DFT results

[PBE+U] Mg2CrSO8 (#38): cell volume = 292.1 Å³, number of formula units Z = 2, volume per atom = 12.17 Å³
[r²SCAN] K2Zn2ZrS5 (C2/m): cell volume (Z = 2) = 470.4 Å³, volume per atom = 23.52 Å³
[LDA] ordered Cd0.25Hg0.75Te (#121): cell volume (16 atoms) = 541.2 Å³, volume per atom = 33.83 Å³
[PBE+D3(BJ)] CuBi2LaSe5 (P3m1): cell volume (Z = 1) = 241.7 Å³
[r²SCAN+D3(BJ)-ATM] MgZn4HgO6 (#5): cell volume (Z = 2) = 249.7 Å³, volume per atom = 10.40 Å³
[r²SCAN] CoIn8V7O32 (#42): cell volume (Z = 4) = 2607 Å³
[r²SCAN+rVV10] BaSn3S4 (Pm): cell volume = 211.0 Å³, number of atoms in the cell = 8
[r²SCAN+rVV10] Pd4Zn (#166): cell volume (hexagonal axes) = 216.4 Å³, number of atoms in the cell = 15, volume per atom = 14.43 Å³
[r²SCAN] GeSi3 (C2): cell volume = 303.2 Å³, number of atoms in the cell = 16, volume per atom = 18.95 Å³
[r²SCAN+rVV10] C15H12CoN6O3 (P-1): cell volume (Z = 2) = 800.7 Å³, volume per atom = 10.82 Å³
[HSE] ordered Ba0.8Ca0.2O (#87): cell volume = 393.4 Å³, number of atoms in the cell = 20
[PET-OMAD-S (machine-learned potential)] Mg3Ag5 (#21): cell volume (Z = 2) = 276.6 Å³
[revPBE+D3] Fe2BP3O12 (P63/m) (remark: D3 may have made this false): cell volume (Z = 2) = 422.6 Å³, volume per atom = 11.74 Å³
[SG4] KNa2Au3AsP (#160): cell volume (hexagonal axes, Z = 3) = 553.1 Å³, volume per atom = 23.04 Å³
[SevenNet-0 (machine-learned potential)] MnIn (#191): cell volume = 118.5 Å³, number of formula units Z = 3
[AM05] NiPtCu8 (#10): cell volume (Z = 1) = 116.5 Å³, volume per atom = 11.65 Å³
[PET-OMat-S (machine-learned potential)] ZrPdGe2 (#26): cell volume = 144.7 Å³, number of atoms in the cell = 8
[MACE-MPA-0+D3(BJ) (machine-learned potential)] WCl3Br (#12): cell volume (20 atoms) = 475.0 Å³
[GGA-PBE] SrPbTiSnO6 (#129): cell volume (Z = 2) = 263.8 Å³
[BEEF-vdW] γ′-Ni3Al: cell volume = 46.12 Å³, number of atoms in the cell = 4
[r²SCAN] Pu (#139): cell volume (2 atoms) = 47.94 Å³
[r²SCAN] Pt3Ge2 (#63): cell volume = 323.6 Å³, number of atoms in the cell = 20
[LDA] MgPb (P4/mmm): cell volume (Z = 1) = 49.27 Å³
[HSEsol] NiBi2 (#12): cell volume (Z = 4) = 272.0 Å³